Calculated properties

| crystal | space group | theory | DOS at the Fermi level [per eV per atom] |
|---|---|---|---|
| orthorhombic Rh5IrGa6 | Immm | r²SCAN | 0.36 |
| orthorhombic Zr6Fe2Ga | Immm | r²SCAN | 0.88 |
| tetragonal ScHfRuZn | P4mm | r²SCAN | 0.44 |
| Sr2MgZnBi4 | I-4m2 | r²SCAN+rVV10 | 0.18 |
| orthorhombic La2YPt2AgIn3 | Amm2 | r²SCAN | 0.47 |
| PdTe2 | Cmc21 | r²SCAN+rVV10 | 0.45 |
| trigonal Nb3Fe8In | P3m1 | r²SCAN | 0.80 |
| tetragonal TaPd8 | I4/mmm | r²SCAN | 0.62 |
| triclinic La4Pd9Al24 | P-1 | r²SCAN | 0.21 |
| tetragonal BaLa2Mn6Si6 | I4/mmm | r²SCAN | 0.38 |
| tetragonal IrPd3Pt12 | P4/mmm | r²SCAN | 1.81 |
| orthorhombic WRhB | Cmcm | r²SCAN | 0.56 |